Computed values

According to r²SCAN, NbFe6Ge6 (P6/mmm) has a free-carrier plasma frequency of 2.32 eV, an rms electron group velocity at E_F of 2.28 ×10⁵ m/s, a product of resistivity and mean free path of 24.2 ×10⁻¹⁶ Ω m², an ω_p,min of 2.04 eV, a maximum Drude plasma frequency of 2.79 eV and a best-axis ρλ of 20.9 ×10⁻¹⁶ Ω m².

At the r²SCAN level, ScRhIn (P-62m) (remark: metallic, and in good metals electrons carry most of the heat) shows a bulk-to-shear modulus ratio of 3.47, a P-wave velocity V_P of 4.58 km s⁻¹, a shear sound velocity of 2.09 km s⁻¹, a mean sound speed of 2.35 km s⁻¹, a Debye temperature T_D of 265 K and a theoretical minimum κ_L of 0.69 W m⁻¹ K⁻¹.

At the r2SCAN+rVV10 level, Rb2AgSn3S8 (R3m) shows a magnetization M of 0.00 μ_B/atom.

At the r2SCAN+rVV10 level, Cmc21 Cs2S3(110) on P42/mnm SnO2(110) shows a work of interfacial separation of 0.647 J/m^2, a smallest cross-interface atomic separation of 2.70 Å and an interface dipole of -2.56 eV.

At the r²SCAN level, LiGaCl4 (P21/c) shows a theoretical direct band gap of 5.19 eV.

According to r2SCAN with HSE06's shift, Sn0.72Si0.28Ox glass (remark: a learned potential made the glass) has an optical constant n at 633 nm of 1.862.

At the r²SCAN level, Fe5Al (C2/m) shows an elastic stiffness constant C46 of 20.7 GPa.

According to r2SCAN+U, CaLaMnFeO6 (Pc) has a Fe 3d orbital occupancy per atom of 5.6, an occupied Fe 3d band centre relative to the VBM of -5.90 eV, an O 2p orbital occupancy per atom of 5.0 and an occupied O 2p band centre relative to the VBM of -2.61 eV.

At the r2SCAN+rVV10 level, the (100) facet of sulvanite-type Cu3VTe4 (top layer a half layer of Cu, then 2 Te, from the bulk band edges) shows a surface ionisation energy of 4.40 eV.

According to r²SCAN, YRh3C (Pm-3m) has a compression modulus of 213 GPa.

At the r²SCAN level, Ca2RhCuIn (Imm2) shows an unscreened free-carrier plasma energy ħω_p of 4.64 eV, a smallest principal Drude plasma energy ħω_p of 3.55 eV, a lowest-energy plasmon of 10.97 eV, a plasmonic quality factor −ε_1/ε_2 at 633 nm of 0.25, a solar absorptance of an opaque sample of 39 % and a luminous transmittance of a 10 nm thick film of 33 %.

At the r²SCAN level, CaRh2B2N (I4/mmm) shows a reflectance at 450 nm of 46 %, a reflectance at 550 nm of 47 %, a reflectance at 633 nm of 56 % and a reflectance at 650 nm of 56 %.

According to r²SCAN, Mn5Ga8 (R3m) has a highest magnetic moment on any atom of 3.49 μ_B, a μ_0M_s of 0.00 T, a magnitude of the spin polarisation of the Fermi-level density of states of 0.00 % and a ferromagnetic stabilization energy relative to the lowest competing magnetic order of -47 meV per magnetic atom.

According to r2SCAN+rVV10, P-6m2 WC(10-10) on P43212 Cu2S(101) (remark: this method failed a lab check: work of separation) has a work of interfacial separation of 1.79 J/m^2.

At the r²SCAN level, MgIn2Ga3 (C2/c) shows a shortest Ga–Ga distance of 2.75 Å, a nearest-neighbour In–Ga distance of 2.90 Å and a nearest-neighbour Mg–Ga distance of 2.94 Å.

According to r2SCAN+rVV10, IrF6 (Pnma) has an a-axis electron effective mass of 20 m₀.